Computed values

At the VASP (PBEsol with hybrid band edges) level, tantalum-doped MoS2 containing 10 mol% WS2, with a dopant concentration of 10^20.6 cm⁻³, after growth in 10^−2 bar of hydrogen at 800 °C and anion share 0.7 followed by annealing at 500 °C (remark: hydrogen from H2 or its compound with the anion, whichever gives it the lower chemical potential) shows a log₁₀ of the free-hole density n_h in cm⁻³ of 20.60, a base-10 logarithm of the equilibrium solubility in cm⁻³ of 20.55 and a μ − μ_sat of 0.162 eV. At the CHGNet 0.3.0 (machine-learned potential) level, monoclinic VNb2TaO10 in No. 6 (-1.5% axial strain along [100] at fixed cross-section) shows a strain energy per atom of 1.514 meV per atom and a longitudinal stress in uniaxial tension (+) or compression (−) of -2.575 GPa. At the r²SCAN level, hexagonal CuBaH3 in No. 186 shows a density of 4.95 g cm⁻³ and a cohesive energy of the solid of 2.97 eV atom⁻¹. At the r²SCAN level, CrB-type LaGa in Cmcm shows a density of 6.18 g cm⁻³, a decomposition energy (negative if stable) of -21 meV per atom, a cohesive energy of the solid of 4.08 eV atom⁻¹ and a density of states at the Fermi energy of 0.65 per eV per atom.